First-principles data

CuGaSe2(110) [I-42d] with a GaP(110) [F-43m] overlayer
functional: DFT-HSE06
valence band offset (GaP relative to CuGaSe2): -0.23 eV

RbPrSe2(10-14) [R-3m] with a CaF2(110) [Fm-3m] overlayer, fit 3
functional: r2SCAN+rVV10 with HSE06 band edges
remark: 4f levels left out
valence band offset (CaF2 relative to RbPrSe2): -4.63 eV
conduction band offset (CaF2 relative to RbPrSe2): 2.35 eV

R-3m MgAl2Se4(0001) on F-43m GaAs(111)B
functional: r2SCAN+rVV10 with HSE06 band edges
valence band offset (MgAl2Se4 relative to GaAs): -1.63 eV
conduction band offset (MgAl2Se4 relative to GaAs): -0.978 eV

Ibam Ba2ZnSb2(010) on F-43m BAs(110)
functional: r2SCAN+rVV10 with HSE06 band edges
valence band offset (Ba2ZnSb2 relative to BAs): 0.60 eV
conduction band offset (Ba2ZnSb2 relative to BAs): -0.54 eV

InP(110) [F-43m] with a MgH2(110) [P4_2/mnm] overlayer
functional: r2SCAN+rVV10 with HSE06 band edges
valence band offset (MgH2 relative to InP): -2.26 eV
conduction band offset (MgH2 relative to InP): 1.24 eV

Al2O3(01-12) [R-3c] with an InNbO4(010) [P2/c] overlayer
functional: r2SCAN+rVV10 with HSE06 band edges
valence band offset (InNbO4 relative to Al2O3): -0.282 eV
conduction band offset (InNbO4 relative to Al2O3): -3.61 eV

Y2O3(110) [Ia-3] with a SiC(110) [F-43m] overlayer
functional: r2SCAN+rVV10 with HSE06 band edges
valence band offset (SiC relative to Y2O3): 2.31 eV
conduction band offset (SiC relative to Y2O3): -1.15 eV

C2/m BiSe2(10-1) on Immm Sr2PdO3(001)
functional: r2SCAN+rVV10 with HSE06 band edges
valence band offset (BiSe2 relative to Sr2PdO3): 0.300 eV
conduction band offset (BiSe2 relative to Sr2PdO3): -0.785 eV

CuAlTe2(110) [I-42d] with a GeO2(10-11) [P3_121] overlayer
functional: r2SCAN+rVV10 with HSE06 band edges
valence band offset (GeO2 relative to CuAlTe2): -3.59 eV
conduction band offset (GeO2 relative to CuAlTe2): -0.270 eV

PbBi2S4(001) [Pnma] with an AlInP2(100) [P-4m2] [zincblende (110)] overlayer
functional: r2SCAN+rVV10 with HSE06 band edges
valence band offset (AlInP2 relative to PbBi2S4): -0.09 eV

P63/mmc Sc2O2S(0001) on I-42m Cu2ZnSiTe4(001)
functional: r2SCAN+rVV10 with HSE06 band edges
valence band offset (Sc2O2S relative to Cu2ZnSiTe4): -2.02 eV
conduction band offset (Sc2O2S relative to Cu2ZnSiTe4): 0.35 eV

GeO2(101) [P4_2/mnm] with a NaNO3(0001) [R-3c] overlayer
functional: r2SCAN+rVV10 with HSE06 band edges
valence band offset (NaNO3 relative to GeO2): 0.0126 eV
conduction band offset (NaNO3 relative to GeO2): 1.39 eV

CdP2(100) [Pna2_1] with a Sb2S3(100) [Pnma] overlayer
functional: r2SCAN+rVV10 with HSE06 band edges
valence band offset (Sb2S3 relative to CdP2): -0.73 eV
conduction band offset (Sb2S3 relative to CdP2): -1.06 eV

Cc Cu2SiSe3(010) on R-3m NaInSe2(10-14)
functional: r2SCAN+rVV10 with HSE06 band edges
valence band offset (Cu2SiSe3 relative to NaInSe2): 1.23 eV
conduction band offset (Cu2SiSe3 relative to NaInSe2): 0.86 eV

ZnSiAs2(101) [I-42d] with a MoS2(0001) [R3m] overlayer
functional: r2SCAN+rVV10 with HSE06 band edges
valence band offset (MoS2 relative to ZnSiAs2): -0.415 eV
conduction band offset (MoS2 relative to ZnSiAs2): -0.698 eV

NiF2(101) [P4_2/mnm] with a WS2(0001) [P6_3/mmc] overlayer
functional: r2SCAN+rVV10 with HSE06 band edges
valence band offset (WS2 relative to NiF2): 3.05 eV
conduction band offset (WS2 relative to NiF2): -1.43 eV

SrZnF4(112) [I4_1/a] with an YOF(01-12) [R-3m] overlayer
functional: r2SCAN+rVV10 with HSE06 band edges
valence band offset (YOF relative to SrZnF4): 2.43 eV
conduction band offset (YOF relative to SrZnF4): 1.43 eV

Cu2ZnSiS4(010) [Pmn2_1] with a LaCuO2(01-12) [R-3m] overlayer
functional: r2SCAN+rVV10 with HSE06 band edges
valence band offset (LaCuO2 relative to Cu2ZnSiS4): -0.70 eV
conduction band offset (LaCuO2 relative to Cu2ZnSiS4): 0.41 eV

ScNbO4(010) [P2/c] with a GeO2(10-11) [P3_121] overlayer
functional: r2SCAN+rVV10 with HSE06 band edges
valence band offset (GeO2 relative to ScNbO4): -0.34 eV
conduction band offset (GeO2 relative to ScNbO4): -0.04 eV

Sr2PdO3(001) [Immm] with a LaOCl(001) [P4/nmm] overlayer
functional: r2SCAN+rVV10 with HSE06 band edges
valence band offset (LaOCl relative to Sr2PdO3): -3.64 eV
conduction band offset (LaOCl relative to Sr2PdO3): -0.07 eV

MgS(100) [Fm-3m] with a BaS(100) [Fm-3m] overlayer
functional: r2SCAN+rVV10 with HSE06 band edges
valence band offset (BaS relative to MgS): 0.135 eV
conduction band offset (BaS relative to MgS): -0.634 eV

HfO2(010) [Pbca] with a BaSb2O6(10-11) [P-31m] overlayer
functional: r2SCAN+rVV10 with HSE06 band edges
valence band offset (BaSb2O6 relative to HfO2): -0.30 eV
conduction band offset (BaSb2O6 relative to HfO2): -1.44 eV

P4/nmm PrOCl(001) on I-42m Cu2CdSiTe4(001)
functional: r2SCAN+rVV10 with HSE06 band edges
remark: 4f levels left out
valence band offset (PrOCl relative to Cu2CdSiTe4): -3.21 eV
conduction band offset (PrOCl relative to Cu2CdSiTe4): 1.54 eV

MgTiO3(10-14) [R-3] with a CaNb2O6(010) [Pbcn] overlayer
functional: r2SCAN+rVV10 with HSE06 band edges
valence band offset (CaNb2O6 relative to MgTiO3): 0.107 eV
conduction band offset (CaNb2O6 relative to MgTiO3): 0.125 eV